Computed values

Formula, Space group, Method, Result
TiIr2NiSi4, No. 6, DFT-PBE, cell volume V 113.8 Å³; number of atoms in the cell 8
B2 KH, -, optPBE-vdW, cell volume 39.01 Å³; number of formula units Z 1
CaPd6Sb4, No. 187, DFT (r2SCAN), unit cell volume 215.2 Å³; number of formula units Z 1
Cs4GaCl5, No. 79, r²SCAN+rVV10, unit cell volume (Z = 2) 758.6 Å³; volume per atom 37.93 Å³
Mn2Cu3Si, No. 194, DFT (r2SCAN), cell volume 154.0 Å³; number of formula units Z 2
Ta10VMo, No. 12, hybrid DFT (HSE06), cell volume (Z = 2) 420.1 Å³
HfAu6Zn, No. 12, DFT (r2SCAN), unit-cell volume (Z = 2) 277.6 Å³
SnTi3Se8, No. 81, DFT-PBEsol, unit cell volume 329.0 Å³; number of atoms in the cell 12; volume per atom 27.42 Å³
TaAl, P-6m2, PET-OMat-S (machine-learned potential), unit cell volume (Z = 1) 34.45 Å³; volume per atom 17.23 Å³
Zr3MoSe4Te4, P3m1, rev-vdW-DF2, volume of the conventional unit cell 315.9 Å³; number of formula units Z 1; volume per atom 26.32 Å³
MnP-type PdGe, -, DFT-PBE, volume of the unit cell (8 atoms) 132.9 Å³
K2PdI6, No. 139, r²SCAN+rVV10, unit-cell volume 670.5 Å³; number of formula units Z 2; volume per atom 37.25 Å³
LuTe2, No. 129, SevenNet-l3i5 (machine-learned potential), cell volume 169.4 Å³; number of atoms in the cell 6
Heusler MnCo2Si, -, DFT (r2SCAN), unit cell volume 174.1 Å³; number of atoms in the cell 16
MgCo2O3, No. 156, MACE-MPA-0 (machine-learned potential), cell volume V 148.0 Å³; number of formula units Z 2; volume per atom 12.34 Å³
HfTi2S5Se, No. 156, rev-vdW-DF2, volume of the unit cell 184.5 Å³; number of atoms in the cell 9
SnSi4, No. 160, PET-OMat-S (machine-learned potential), unit-cell volume (hexagonal axes) 695.1 Å³; number of formula units Z 6
NaLuO2, R-3m, DFT (r2SCAN), "conventional cell volume (hexagonal axes, 12 atoms) 156.7 Å³"
Y3Rh9Si2Bi3, P-62m, DFT (r2SCAN), cell volume (Z = 1) 301.1 Å³; volume per atom 17.71 Å³
AlMoO4, No. 2, r²SCAN+U, volume of the conventional unit cell 119.2 Å³; number of formula units Z 2; volume per atom 9.930 Å³
Pd3Ag2AuO6, No. 10, DFT (LDA), conventional cell volume (Z = 1) 157.2 Å³
LaSi, No. 63, DFT (r2SCAN), volume of the conventional unit cell (Z = 4) 207.4 Å³; volume per atom 25.93 Å³
SrErCuS3, No. 63, DFT (r2SCAN), cell volume V 513.6 Å³; number of atoms in the cell 24
Cs2SrBr4, No. 55, r²SCAN+rVV10, unit cell volume 589.1 Å³; number of atoms in the cell 14